First-principles data

compound & symmetry & functional & result \\
\hline
Rb$_2$PdS$_2$ & Cmc2$_1$ & PET-OMat-S (machine-learned potential) & volume of the unit cell (Z = 4) 559.9 Å³ \\
SiGe3 & P3m1 & PBEsol & unit cell volume 175.9 Å³; number of formula units Z 2 \\
BaCu6O8 & Cmmm & r²SCAN & cell volume (30 atoms) 375.6 Å³; volume per atom 12.52 Å³ \\
C$_2$Si$_3$ & R$\bar{3}$m & PBEsol & unit cell volume (hexagonal axes) 345.5 Å³; number of atoms in the cell 30 \\
Mg2HgZnS4 & I-42m & PBEsol & unit cell volume 356.1 Å³; number of formula units Z 2 \\
TiZrSnSe6 & R3 & vdW-DF3-opt2 & unit-cell volume (hexagonal axes, 27 atoms) 660.4 Å³ \\
CuAl2 & P21/m & r2SCAN+rVV10 & conventional cell volume (6 atoms) 84.57 Å³ \\
HfS2Cl2 & C2/m & r2SCAN+D3(BJ) & volume of the conventional unit cell 455.1 Å³; number of formula units Z 4; volume per atom 22.76 Å³ \\
KNb$_3$O$_6$(TeO$_3$)$_2$ & Pbcm & r²SCAN & unit cell volume 1050 Å³; number of atoms in the cell 72; volume per atom 14.58 Å³ \\
Cr47C48P & P-62m & PBEsol & unit-cell volume 772.8 Å³; number of atoms in the cell 96 \\
Y4ON3 & P4/mmm & r²SCAN & cell volume V 115.3 Å³; number of formula units Z 1 \\
Hf3Zr2Se10 & C2/m & r2SCAN+D3(BJ) & unit-cell volume 760.6 Å³; number of formula units Z 2; volume per atom 25.35 Å³ \\
K$_2$AuP & Cmcm & PET-OMAD-S (machine-learned potential) & cell volume V 435.3 Å³; number of formula units Z 4 \\
Ag$_2$HgSiSe$_2$Te$_2$ & Fmm2 & PET-MAD-S 1.6 (machine-learned potential) & volume of the conventional unit cell 922.6 Å³; number of atoms in the cell 32 \\
FeAl$_2$Si$_2$ & C2/m & r²SCAN & cell volume 278.4 Å³; number of formula units Z 4 \\
InAlN2 & P3m1 & MACE-MPA-0 (machine-learned potential) & unit cell volume (4 atoms) 52.61 Å³ \\
stannite Ag$_2$ZnGeSe$_4$ & - & r²SCAN & unit cell volume (Z = 2) 397.4 Å³; volume per atom 24.84 Å³ \\
wurtzite AgBr & P63mc & r²SCAN & conventional cell volume 121.8 Å³; number of formula units Z 2 \\
HfZrN$_2$ & P6$_3$/mmc & r²SCAN & cell volume 95.06 Å³; number of formula units Z 2 \\
Cu2SnS3 & Cc & PBE+D3 & volume of the conventional unit cell (24 atoms) 485.0 Å³ \\
CePt$_2$Au$_3$ & Imm2 & r²SCAN & volume of the unit cell 229.9 Å³; number of formula units Z 2 \\
KNi10Ge5 & P4/m & r²SCAN & cell volume 935.0 Å³; number of formula units Z 4 \\
ScRhTe & F-43m & rev-vdW-DF2 & cell volume V 252.9 Å³; number of formula units Z 4 \\
ordered Al$_{0.25}$In$_{0.25}$Ga$_{0.5}$P$_{0.75}$As$_{0.25}$ & Cm & HSE06 & cell volume 356.0 Å³; number of atoms in the cell 16; volume per atom 22.25 Å³ \\